Computed values

Task: estimate the r²SCAN result for Th2CaSb3 (Immm).
Answer: conventional cell volume 390.8 Å³ and number of atoms in the cell 12

Q: What does GGA-PBE give for Cu2TiSc2Si3 (Cmcm)?
A: The unit-cell volume is 499.2 Å³ and the number of atoms in the cell is 32.